According to r2SCAN, chalcopyrite GaAlAs₂ in I-42d, #122 has a CBM effective mass of 0.34 m₀.

At the r2SCAN+rVV10 level, Cm(NO₃)(SO₄)·3H₂O in P2₁/m, #11 shows a CBM effective mass of 5.60 m₀.